Within r2SCAN meta-GGA, InNi2Pr2 (P4/mbm) is found to have a superconducting gap Δ neglecting 4f magnetic moments of 0.15 meV, a London penetration depth λL without 4f magnetic moments of 67 nm, a superconducting coherence length without 4f magnetic moments of 380 nm, a phonon-enhanced Sommerfeld coefficient of 11 mJ/(K² mol of formula units), an electronic density of states N(EF) for both spin directions of 0.64 per eV per atom and an intraband plasma frequency Ωp of 3.6 eV.